Simulation summary

PBEsol run on Ta2Nb3N5 (Cm) finished: unit-cell volume = 212.4 Å³, number of atoms in the cell = 20
PBEsol run on Rh2NbW3 (Fmm2) finished: conventional cell volume (24 atoms) = 378.4 Å³, volume per atom = 15.76 Å³